Calculated properties

According to r²SCAN+rVV10, TlPuBr$_4$ (space group C2/m) has an electron mass (along b) of 2.5 m_e.